Within PBE+D3, sulvanite Cu3VS4 [P-43m] (remark: the highest polar mode's) is found to have a TO phonon at Γ of 440 cm⁻¹.